Computed values

Q: What does PET-MAD-S 1.6 (machine-learned potential) give for ordered In0.4Al0.6Sb (space group I-4m2) (remark: without LO-TO splitting)?
A: The top zone-centre optical mode is 322 cm⁻¹.

Task: estimate the r2SCAN result for HfZrNi2Au2Al2 (space group P3m1).
Answer: electronic density of states near the Fermi level (within about 0.2 eV) 0.452 states/eV per atom

Task: estimate the r2SCAN result for Y7In3N2 (space group Cmmm).
Answer: colour parameter L* 76, a* value 2, CIELAB b* 0.00 and chroma in the CIE L*a*b* colour space 2

Q: What does HSE06 with r2SCAN's spin-orbit shift give for monolayer CdCl2 stacked on monolayer ZrNBr?
A: The theoretical band gap of ZrNBr is 2.58 eV and the theoretical band gap of CdCl2 is 5.39 eV.

Q: What does HSE06 give for the (100) surface of CsCdAs (space group P4/nmm) (13.8 Å film)?
A: The CBM depth below vacuum is 2.25 eV.

Task: estimate the r2SCAN+U result for Co3CrSe4 (space group P-43m) (remark: without LO-TO splitting).
Answer: top zone-centre optical mode 291 cm⁻¹

Task: estimate the r2SCAN+SOC result for holes in Ga2TeS2 (space group I41md).
Answer: (S²σ/τ)_max at T = 300 K 15 ×10¹⁰ W/(m K² s), (S²σ/τ)_max at T = 600 K 20 ×10¹⁰ W/(m K² s) and (S²σ/τ)_max at T = 900 K 23 ×10¹⁰ W/(m K² s)

Q: What does r2SCAN give for K5V3Br12 (space group P-62m)?
A: The Curie point Tc is 20 K, the T_MFA is 101 K and the paramagnetic Curie temperature θp is 101 K.

Task: estimate the r2SCAN result for the 119Sn Mössbauer spectrum of Y2Ru2Sn (space group C2/c).
Answer: tin isomer shift referenced to SnO2 or CaSnO3 1.64 mm/s, Sn quadrupole splitting 1.18 mm/s, Vzz(Sn) -14.2 ×10²¹ V/m² and Sn quadrupolar asymmetry parameter ηQ 0.06

Q: What does BLYP give for AgSbF6 (silver hexafluoroantimonate) (space group R-3)?
A: The theoretical minimum direct band gap is 1.291 eV.

Task: estimate the r2SCAN+rVV10 result for YPo (space group Fm-3m).
Answer: Y 4d partial density of states at the Fermi level per eV per Y atom 1.11 and Po 6p partial density of states at the Fermi level per eV per Po atom 0.081

Q: What does r2SCAN+rVV10 give for Y6GeAs2Te3 (space group C2/m)?
A: The ε″ (interband, 3 eV) is 8.1 and the ε″ (interband, 5 eV) is 9.9.

Q: What does r2SCAN+SOC give for holes in Sb2Se3 (antimony selenide) (space group Fdd2) (remark: The undoped crystal's own electrons and holes change the coefficient by 10 μV/K or more up to 10¹⁸ per cm³ at 300 K, up to 10¹⁹ at 600 K and up to 10²⁰ at 900 K, and the second set's often at heavier doping and lower temperature too. Those values, of which some even have their sign reversed, hang on the gap, and on giving electrons and holes the same relaxation time. r2SCAN usually makes a gap too narrow. HSE06 gives these bands a gap of 0.39 eV)?
A: The (S²σ/τ)_max at T = 300 K is 19 ×10¹⁰ W/(m K² s), the (S²σ/τ)_max at T = 600 K is 49 ×10¹⁰ W/(m K² s) and the (S²σ/τ)_max at T = 900 K is 70 ×10¹⁰ W/(m K² s).

Q: What does r2SCAN give for Zr2Mn3Ga (space group P63/mmc)?
A: The plasma frequency ωp is 1.91 eV, the vF,rms is 1.78 ×10⁵ m/s, the resistivity–mean free path product (ρλ) is 25.9 ×10⁻¹⁶ Ω m², the lowest Drude plasma frequency is 1.84 eV, the plasma frequency along the direction where it is highest is 2.03 eV and the best-axis ρλ is 23.4 ×10⁻¹⁶ Ω m².

Q: What does r2SCAN give for RuRh4Ga5 (space group P4/mmm)?
A: The real part of the dielectric function at 633 nm is 3.6 and the imaginary dielectric function ε2(633 nm) is 16.

Q: What does r2SCAN+U give for Ba2FeInO5 (space group Imma) (at T = 300 K)?
A: The κL ∥ a (within one 100 nm grain) is 2.8 W/m-K, the lattice thermal conductivity κL of an individual 100 nm crystallite along the b axis is 1.4 W/m-K and the single-grain lattice thermal conductivity κl (c axis, 100 nm grain) is 1.9 W/m-K.

Task: estimate the r2SCAN+rVV10 result for InGaBi (space group P21/m).
Answer: number of electrons in occupied 6s states per Bi atom 1.7, DOS-weighted average of E − EF over occupied Bi 6s states -10.75 eV, number of electrons in occupied 6p states per Bi atom 3.0 and DOS-weighted average of E − EF over occupied Bi 6p states -3.01 eV

Q: What does r2SCAN+U give for Sr2CrO4 (space group P21/c)?
A: The CBM effective mass is 3.90 mₑ.

Q: What does r2SCAN give for the neutral V_La defect (18-fold site) in LaPdNi3B (space group P6/mmm) (36-atom supercell, referenced to the pure elements)?
A: The formation energy E_f is 2.74 eV.

Task: estimate the r2SCAN+rVV10 result for P63/mmc Tc(0001) on P63/mmc Zr2N2S(0001).
Answer: closest atomic contact across the interface 2.10 Å and interfacial dipole shift 0.57 eV

Q: What does HSE06 give for the (Y_Hf + C_O) complex in m-hafnium oxide?
A: The metastable charge-state transition level (0/1-) referenced to the VBM is 3.41 eV, the metastable charge-state transition level (0/1-) under the CBM is 2.27 eV, the metastable charge-state transition level (1-/2-) referenced to the VBM is 3.35 eV and the metastable charge-state transition level (1-/2-) under the CBM is 2.34 eV.

Q: What does r2SCAN+rVV10 give for C14H12BrNO2 (space group Pc)?
A: The H–O nearest-neighbor distance is 1.02 Å, the C–H nearest-neighbor distance is 1.08 Å, the C–N nearest-neighbor distance is 1.29 Å, the C–O nearest-neighbor distance is 1.34 Å, the minimum C–C interatomic distance is 1.38 Å and the C–Br nearest-neighbor distance is 1.90 Å.

Task: estimate the r2SCAN+rVV10 result for C9H10O4 (space group P21).
Answer: number of electrons in occupied 2p states per C atom 2.6, VBM-referenced center of mass of the occupied C 2p partial DOS -5.26 eV, number of electrons in occupied 1s states per H atom 0.6, VBM-referenced center of mass of the occupied H 1s partial DOS -5.95 eV, number of electrons in occupied 2p states per O atom 4.5 and VBM-referenced center of mass of the occupied O 2p partial DOS -4.94 eV

Task: estimate the HSE06 result for the V_O defect in NiAs-type barium oxide (space group P63/mmc) (remark: further charges may be stable).
Answer: charge-state transition level (2+/1+) referenced to the VBM 2.15 eV, charge-state transition level (2+/1+) under the CBM 1.66 eV, charge-state transition level (1+/0) referenced to the VBM 3.34 eV and charge-state transition level (1+/0) under the CBM 0.47 eV

Task: estimate the r2SCAN result for Zr2Ni3Si4 (space group P-3m1) (remark: doubtful: the average over energy may be far from the value at the Fermi level itself, and can even change the other way).
Answer: electronic density of states near the Fermi level (within about 0.2 eV) 0.379 states/eV per atom

Task: estimate the r2SCAN result for alpha-Hg2Te2O7.
Answer: C46 3.6 GPa

Task: estimate the r2SCAN result for AgAl (space group P-6m2).
Answer: energy width of the hyperbolic regime 0.00 eV, CIELAB chroma 3, CIELAB L* 88, CIELAB a* -1, colour coordinate b* -3 and lowest of the three principal plasma energies 6.63 eV

Q: What does HSE06 with r2SCAN's spin-orbit shift give for monolayer SnSe2 stacked on monolayer SnS (remark: unreliable, as it has next to no gap)?
A: The theoretical band gap of SnS is 2.126 eV and the theoretical band gap of SnSe2 is 1.452 eV.

Q: What does r2SCAN+rVV10 with HSE06 band edges give for TlBiS2 (0001) on t-HfO2 (101)?
A: The valence band offset Ev(TlBiS2) − Ev(HfO2) is 3.59 eV.

Q: What does r2SCAN+rVV10 give for melt-quenched amorphous Sb35Ge7Te58 (remark: a learned potential made the glass)?
A: The electronic dielectric constant εel is 19.1 and the static dielectric constant (electronic + ionic) is 47.1.

Q: What does r2SCAN+rVV10 give for the Ag (111)/AlF3 (01-12) interface?
A: The closest atomic contact across the interface is 2.56 Å and the interfacial dipole shift is -0.127 eV.

Q: What does r2SCAN give for Cu2InAlS4 (space group I-42m)?
A: The optical dielectric constant is 6.86, the lattice contribution to the static dielectric constant is 2.59, the refractive index is 2.62, the n_max − n_min is 0.033, the normal-incidence reflectivity from ε∞ is 0.200 and the electronic polarisability is 24.9 Å³ per formula unit.